Computed values

| Crystal | Symmetry | Method | Remark | Result |
|---|---|---|---|---|
| Ba5Pd2Sb | I4/mcm, tetragonal | r²SCAN | - | unit cell volume 1194 Å³; number of atoms in the cell 32 |
| Cs2Ca3Ge8 | R-3 | r²SCAN | - | cell volume V (hexagonal axes, Z = 3) 1390 Å³; volume per atom 35.65 Å³ |
| Y4SiPTeSe | P2/m, monoclinic | r²SCAN | - | unit cell volume 203.7 Å³; number of formula units Z 1 |
| Th3BSe2 | C2/m, monoclinic | r²SCAN+rVV10 | - | unit cell volume 601.9 Å³; number of atoms in the cell 24 |
| CaTl2In | P4/mmm, tetragonal | r²SCAN | - | cell volume V 109.3 Å³; number of atoms in the cell 4; volume per atom 27.32 Å³ |
| BiWSbO6 | Pca2_1, orthorhombic | r²SCAN+rVV10 | - | cell volume (Z = 4) 484.2 Å³ |
| Ga2Al2Te5S | Cm, monoclinic | MACE-MPA-0+D3(BJ) (machine-learned potential) | doubtful: this method may have relaxed the cell to another structure than the given one | conventional cell volume 543.1 Å³; number of formula units Z 2 |
| MgCd3SeTe3 | Amm2 | r²SCAN | - | unit-cell volume 531.0 Å³; number of formula units Z 2 |
| MnNi | Amm2, orthorhombic | PET-OMat-S (machine-learned potential) | - | cell volume (4 atoms) 43.08 Å³ |
| Sc4ZrNi5 | P4/mmm, tetragonal | GGA-PBEsol | - | volume of the conventional unit cell 153.8 Å³; number of atoms in the cell 10; volume per atom 15.38 Å³ |
| TaNb2AlCN3 | Pmm2 | r²SCAN | - | unit cell volume 82.98 Å³; number of atoms in the cell 8 |
| MgGa2Te4 | Fmm2, orthorhombic | revTPSS | - | unit cell volume 897.1 Å³; number of formula units Z 4 |
| CsCuMgF6 | Cm, monoclinic | r²SCAN+U | - | unit cell volume 1060 Å³; number of atoms in the cell 72 |
| FrRbAg2Te2 | C2/m, monoclinic | PET-MAD-S 1.6+D3(BJ) (machine-learned potential) | - | conventional cell volume (12 atoms) 431.1 Å³ |
| cadmium thiogallate (CdGa2S4) | - | GGA-PBE | - | conventional cell volume 330.3 Å³; number of formula units Z 2; volume per atom 23.59 Å³ |
| Zn15TlSi16As16P16 | C2, monoclinic | r²SCANh | - | unit cell volume (128 atoms) 2593 Å³ |